Ga$_{5}$Al$_{2}$As$_{3}$Sb$_{4}$ in R3m, No. 160; DFT (LDA); unit cell volume (hexagonal axes) 1070 Å³; number of formula units Z 3
ordered Hf$_{0.5}$Ti$_{0.5}$SiS$_{4}$ in I$\bar{4}$m2, No. 119; DFT (r2SCAN); unit cell volume (24 atoms) 483.5 Å³
TlAsSe2 in R3m; DFT-PBEsol; unit cell volume (hexagonal axes) 297.9 Å³; number of formula units Z 3; volume per atom 24.82 Å³
LuNi$_{2}$Al$_{3}$ in P6/mmm, No. 191; DFT (r2SCAN); unit cell volume (Z = 3) 274.1 Å³